Simulation summary

Calculations on Ba1 Ga2 O4 (P6$_3$) (at 300 K) with r2SCAN yield a cubic force at classical thermal amplitudes (% of harmonic) of 17, a four-phonon scattering as a percentage of all scattering of heat-carrying phonons of 17 and a 100 × κ$_C$/(κ$_P$ + κ$_C$) of 49.